Simulation summary

We ran r2SCAN+rVV10 on KBaBiCl6 [P-31c] and found that its volume of the conventional unit cell is 596.5 Å³ and its number of atoms in the cell is 18. We ran revPBE on CdHfSi2O7 [C2] and found that its volume of the conventional unit cell is 280.4 Å³ and its number of formula units Z is 2. When Nb1 Ta3 W2 [Cmm2] is calculated with r2SCAN+rVV10, the volume of the conventional unit cell is 205.0 Å³ and the number of formula units Z is 2. When Pd4 Y1 [Imma] is calculated with r2SCAN, the volume of the conventional unit cell (Z = 4) is 339.6 Å³. When L12 ZrIr3 [Pm-3m] is calculated with PET-OMat-S (machine-learned potential), the volume of the conventional unit cell is 62.91 Å³ and the number of atoms in the cell is 4. We ran r2SCAN on N2 Ti15 [P-1] and found that its volume of the conventional unit cell (17 atoms) is 267.4 Å³ and its volume per atom is 15.73 Å³. When Mg7CuO8 [P4/mmm] is calculated with HSE06, the volume of the conventional unit cell is 148.8 Å³ and the number of atoms in the cell is 16. When As4 Br2 O6 Sr1 [I4/mmm] is calculated with r2SCAN+D3(BJ), the volume of the conventional unit cell (26 atoms) is 402.3 Å³.